Computed values

At the r²SCAN+SOC level, BeHg<sub>4</sub>Te<sub>5</sub> in #82 shows a unit-cell volume (Z = 2) of 641.5 Å³.
At the DFT (PBEsol) level, SrCdZnSi<sub>2</sub> in #119 shows a volume of the conventional unit cell of 202.3 Å³ and a number of atoms in the cell of 10.
At the DFT (r2SCAN) level, CsCdAuS<sub>2</sub> in #67 shows a unit cell volume (20 atoms) of 575.8 Å³.
According to DFT (PBEsol), Ga<sub>2</sub>AlSbAs<sub>2</sub> in #21 has a unit cell volume (24 atoms) of 475.6 Å³.